PtRuMoW (Pmmm) / SevenNet-0 (machine-learned potential) / conventional cell volume (4 atoms): 61.21 Å³
La7NdBi7IO32 (P1) / r²SCAN / conventional cell volume (Z = 1): 711.8 Å³ / volume per atom: 14.83 Å³
Y2ThNi2 (C2/m) / r²SCAN / conventional cell volume (Z = 4): 468.6 Å³
Pt2NbTi3 (P4/mmm) / PET-OMAD-S (machine-learned potential) / conventional cell volume (Z = 1): 94.43 Å³ / volume per atom: 15.74 Å³
InNbHf2 (P4/mmm) / MACE-MPA-0 (machine-learned potential) / conventional cell volume (Z = 1): 84.31 Å³ / volume per atom: 21.08 Å³
Mn2DySi2 (I4/mmm) / MACE-MPA-0 (machine-learned potential) / conventional cell volume (10 atoms): 157.3 Å³
InTl4As3 (Pc) / r2SCAN+rVV10 / conventional cell volume: 461.8 Å³ / number of atoms in the cell: 16
zinc-blende titanium(IV) carbide / PET-MAD-S 1.6 (machine-learned potential) / conventional cell volume: 104.9 Å³ / number of atoms in the cell: 8